Cu4SnP10 (R3m), Si on P's site, site 9b at 0.17 0.83 0.33, in the growth that favours it most by r²SCAN with HSE06 band edges => formation energy with the Fermi level at midgap 1.15 eV